Compound & Symmetry & Method & Remark & Result \\
\hline
CdI2-type FeI$_{2}$ & - & PBE & - & unit cell volume (Z = 1) 106.1 Å³; volume per atom 35.36 Å³ \\
monoclinic KBiTe$_{2}$O$_{8}$ & C2/c & r²SCAN & - & volume of the conventional unit cell (48 atoms) 671.5 Å³ \\
TaTiWSi6 & Fmm2 & PET-MAD-S 1.6 (machine-learned potential) & - & cell volume V (Z = 4) 498.3 Å³ \\
Hf3Zr3PtPd & R3 & LDA & - & unit cell volume (hexagonal axes) 451.6 Å³; number of formula units Z 3 \\
MnPb & P213 & PBEsol & - & cell volume V 156.3 Å³; number of atoms in the cell 8 \\
orthorhombic MgY$_{3}$N & Pmmm & LDA & - & volume of the conventional unit cell 110.9 Å³; number of atoms in the cell 5 \\
SnMoSSe3 & P3m1 & rev-vdW-DF2 & doubtful: it relaxed to a cell whose proportions differ from the given one's by over 8% & conventional cell volume 135.7 Å³; number of formula units Z 1 \\
hexagonal RhIr$_{3}$B$_{4}$ & P6$_{3}$/mmc & r²SCAN & - & unit cell volume (16 atoms) 165.4 Å³; volume per atom 10.34 Å³ \\
NbRhAu & I4mm & PET-MAD-S 1.6 (machine-learned potential) & - & conventional cell volume (6 atoms) 98.43 Å³ \\
hexagonal TaV$_{2}$ReB$_{8}$ & P6/mmm & r²SCAN & - & volume of the conventional unit cell 99.96 Å³; number of formula units Z 1 \\
trigonal In$_{2}$NP & P3m1 & PBE & - & unit cell volume (Z = 1) 83.48 Å³ \\
rhombohedral MgHfP2 & R-3m & PET-OMat-S (machine-learned potential) & - & unit cell volume (hexagonal axes, Z = 3) 226.4 Å³ \\
tetragonal UPO & P4/nmm & PBEsol & - & unit cell volume 84.93 Å³; number of atoms in the cell 6 \\
BiNb2O6F & Imma & r²SCAN & - & volume of the conventional unit cell (40 atoms) 572.8 Å³; volume per atom 14.32 Å³ \\
rhombohedral CsTl$_{2}$AcI$_{6}$ & R3 & r²SCAN+rVV10 & - & conventional cell volume (hexagonal axes, 30 atoms) 1532 Å³; volume per atom 51.07 Å³ \\
orthorhombic Ca$_{3}$PSb & Pmmn & r²SCAN & - & cell volume V (10 atoms) 290.5 Å³ \\
trigonal BaMg$_{5}$P$_{4}$ & P$\bar{3}$m1 & r²SCAN+SOC & - & volume of the unit cell (10 atoms) 221.9 Å³ \\
monoclinic CaS$_{3}$O$_{10}$ & P2$_{1}$/c & r²SCAN & - & unit cell volume (56 atoms) 770.6 Å³ \\
scheelite-type HfSiO$_{4}$ & I4$_{1}$/a & PBEsol & - & cell volume V 231.9 Å³; number of formula units Z 4 \\
KCu5Te3 & P3m1 & r²SCAN+rVV10 & - & conventional cell volume (Z = 1) 194.0 Å³ \\
tetragonal LaGa$_{3}$Al$_{4}$ & P4/mmm & N12 & - & unit cell volume (Z = 1) 153.4 Å³ \\
rhombohedral BaCoF$_{6}$ & R$\bar{3}$m & PBEsol & doubtful & unit-cell volume (hexagonal axes, Z = 3) 319.8 Å³ \\
ZrOTe & P4/nmm & r²SCAN & - & unit cell volume 124.3 Å³; number of atoms in the cell 6 \\
triclinic Na$_{6}$ScNb$_{3}$Si$_{6}$O$_{24}$ & P1 & r²SCAN & - & volume of the conventional unit cell 513.6 Å³; number of formula units Z 1 \\